First-principles data

1. ScTa2Ru5B2 [Cmmm, #65]: DFT (r2SCAN) formation energy relative to the convex hull 0.0 meV/atom, cohesion energy 7.02 eV per atom, total DOS at the Fermi energy 0.35 per eV per atom, γ_band 8.2 mJ/(mol K²), ρ 11.55 g cm⁻³, formation energy with SOC -0.643 eV per atom
2. amorphous Ni50W12B38 (at.%): DFT (r2SCAN) (remark: a learned potential made the glass) D(E_F) 0.48 per eV per atom, noninteracting Sommerfeld coefficient 1.3 ×10⁻⁴ k_B/K per atom